Within PBEsol, orthorhombic YAgTe₂ (P2₁2₁2₁) is found to have a volume of the unit cell (Z = 4) of 452.1 Å³.